Simulation summary

Compound; Space group; System; Method; Result
Ni2In3(0001) (P-3m1) grown on In(101) (I4/mmm); -; -; r²SCAN+rVV10; "interface separation energy 1.59 J/m²; shortest nearest-neighbor distance across the interface 2.64 Å; work function difference (Ni2In3 minus In) 0.331 eV"
BaSr3Ir; Pmn21; -; r²SCAN+rVV10; DOS at EF with SOC 0.65 per eV per atom
Fe2MoAl; Fm-3m; -; r²SCAN+DMFT at 600 K with a fixed double counting, paramagnetic; "DMFT gap in the paramagnetic phase 0.0 eV; max. local √⟨m_z²⟩ (DMFT) 1.80 μ_B; long-time local moment from DMFT 0.70 μ_B"
CsRb2Ir3S6; Cm; -; PET-MAD-S 1.6 (machine-learned potential); formation enthalpy -0.8 eV atom⁻¹
Ag2HgSnTe3S; Cm; -; r²SCAN+rVV10; formation enthalpy -0.2 eV atom⁻¹
SrTa2Nb2O6; No. 123; -; r2SCAN; "ε2^inter(0.5 eV) 5.5; ε2^inter(0.75 eV) 5.5; ε2^inter(1 eV) 4.4; ε2^inter(1.25 eV) 7.2; ε2^inter(1.5 eV) 8.0; ε2^inter(2 eV) 7.9"
Na3DyBi2S6; C2/m; -; r2SCAN; "hole eff. mass (2° from a) 0.37 m_0; hole mass along the b-axis 0.81 m_0; effective mass of holes at 2° to the ab-plane normal 2.1 m_0"
gallium orthotantalate; No. 12; -; r2SCAN; volume 12 Å^3/atom
Sc6Fe2Ge; No. 71; -; r2SCAN; "Sc 3d electron count per atom (filled states) 1.9; occupied Sc 3d band centre relative to EF -1.43 eV; Fe 3d electron count per atom (filled states) 6.9; occupied Fe 3d band centre relative to EF -2.24 eV; Ge 4s electron count per atom (filled states) 1.5; occupied Ge 4s band centre relative to EF -8.78 eV"
WO2Cl2; Pmc21; -; r²SCAN+rVV10; electron effective mass m* 0.75 m_0
ordered AlP0.25As0.75; No. 156; -; BEEF-vdW; hole effective mass (harmonic mean over directions) 0.319 m_0
ordered In0.5Al2.5As2Bi; No. 156; on the lattice of InAl5As4Sb2; HSE06; calculated electronic band gap 0.0 eV